K3Cr2VSe6 [C2/m] was studied in r2SCAN, where its shortest Cr–Se distance equals 2.59 Å, its shortest V–Se distance equals 2.61 Å and its shortest K–Se distance equals 3.23 Å.

Within r2SCAN, MnNi4 [Immm] is found to have a shortest Ni–Ni bond length of 2.44 Å and a shortest Mn–Ni distance of 2.52 Å.

DyCoIn5 [P4/mmm] was studied in r2SCAN, where its shortest Co–In distance equals 2.68 Å and its shortest Dy–In distance equals 3.21 Å.

Within r2SCAN, Sr4ZnSn8 [Pmm2] is found to have a shortest Zn–Sn distance of 2.65 Å, a shortest Sn–Sn bond length of 2.82 Å, a shortest Sr–Sn distance of 3.42 Å and a shortest Sr–Zn distance of 3.43 Å.

Within r2SCAN, BaGaAsO [P6_3mc] is found to have a shortest Ga–O distance of 1.85 Å, a shortest Ga–As distance of 2.54 Å and a shortest Ba–O distance of 2.56 Å.

Within r2SCAN, FrCr3Se3 [P6_3/m] is found to have a shortest Cr–Se distance of 2.54 Å and a shortest Fr–Se distance of 3.81 Å.

Within r2SCAN, CrRhPt [C2/m] is found to have a shortest Cr–Rh distance of 2.62 Å and a shortest Cr–Pt distance of 2.65 Å.

K2CeU2S6 [C2/m] was studied in r²SCAN+rVV10, where its shortest U–S distance equals 2.76 Å, its shortest Ce–S distance equals 2.84 Å and its shortest K–S distance equals 3.21 Å.

KCdNpCl6 [P-31c] was studied in r²SCAN+rVV10, where its shortest Cd–Cl distance equals 2.64 Å, its shortest Np–Cl distance equals 2.75 Å and its shortest K–Cl distance equals 3.09 Å.

Within r²SCAN+rVV10, CsRbEu2Sb2 [P4mm] is found to have a shortest Eu–Sb distance of 3.25 Å, a shortest Rb–Sb distance of 3.75 Å and a shortest Cs–Sb distance of 3.78 Å.

Tl5Te2I [I4/mcm] was studied in r²SCAN+rVV10, where its shortest Tl–Te distance equals 3.22 Å and its shortest Tl–I distance equals 3.35 Å.

Within r²SCAN+rVV10, Ba2MnHfTe5 [Cmc2_1] is found to have a shortest Mn–Te distance of 2.64 Å, a shortest Hf–Te distance of 2.85 Å and a shortest Ba–Te distance of 3.38 Å.